When Sb53Se47 glass (at.%) is calculated with r2SCAN+rVV10 (remark: a learned potential made the glass; this method failed its lab check; its conductivities tend to be low), the diffuson thermal conductivity (Allen-Feldman) at 300 K is 0.177 W m-1 K-1 and the thermal diffusivity at 300 K is 0.135 mm²/s.

When Sc3Pd12Sn in P4/mmm, No. 123 is calculated with r²SCAN, the lightness in the CIE L*a*b* color space is 81, the a* (CIELAB colour) is -2, the yellowness (b*) is -7 and the colour coordinate C* (CIELAB) is 8.

We ran r2SCAN+rVV10 on CsCuPuSe3 in Cmcm, No. 63 and found that its atomic volume is 28.8 A^3/atom.

We ran HSE06 on BaGe2P2 in P42mc and found that its theoretical minimum direct band gap is 1.30 eV.